First-principles data

DFT (PBEsol) gives V3GaO8 (P1) a largest atomic spin magnetic moment of 0.718 Bohr magnetons.
DFT (r2SCAN) predicts that Ca2BiInO6 (P21/c) has a pressure coefficient of the band gap dE_g/dP of 38.4 meV/GPa, a calculated volume deformation potential of the band gap aV of -5.33 eV, a calculated direct-gap volume deformation potential aV of -4.93 eV and a bulk modulus of elasticity of 139 GPa.
DFT (r2SCAN) predicts that InNb3S6 (P63/mcm) has an elastic shear modulus of 36.0 GPa, a Young's modulus (Y) of 85.1 GPa, a ν of 0.18, a theoretical density of 4.87 g/cm^3, a bulk modulus of elasticity of 27.2 GPa and a universal elastic anisotropy index of 3.9.
r2SCAN+rVV10 shifted to the HSE06 gap predicts that ordered Rb0.5Li0.5NdSe2 (Cmcm) has a na(589 nm) of 2.64, a refractive index n along [010] at λ = 589 nm of 2.53 and a refractive index along the c axis at 589 nm of 2.56.
r2SCAN+rVV10 gives C8H12Li2N2O13 (P21/m) a 2p orbital population per C atom (occupied states) of 2.1, a normalized first moment of the occupied C 2p projected density of states about the VBM of -5.75 eV, a 2p orbital population per O atom (occupied states) of 4.8, a normalized first moment of the occupied O 2p projected density of states about the VBM of -3.04 eV, a 2p orbital population per N atom (occupied states) of 3.3 and a normalized first moment of the occupied N 2p projected density of states about the VBM of -3.21 eV.
hybrid DFT (HSE06) gives Li3HoEr2Se6 (C2/m) (remark: 4f levels left out) a calculated minimum direct energy gap of 3.01 eV.
r2SCAN+rVV10 gives PbCdGe2Cl8 (P-1) a mean atoms-in-molecules (AIM) charge on Pb of 1.35 e, a mean atoms-in-molecules (AIM) charge on Cd of 1.24 e, a mean atoms-in-molecules (AIM) charge on Ge of 1.20 e and a mean atoms-in-molecules (AIM) charge on Cl of -0.62 e.
r2SCAN+rVV10 gives Mg2P2Se6(001) surface (C2/m) (3 Se termination above P) a work of cleavage of 16.0 meV Å⁻² and a direction-averaged surface stress (tensile positive) of 0.0 N/m.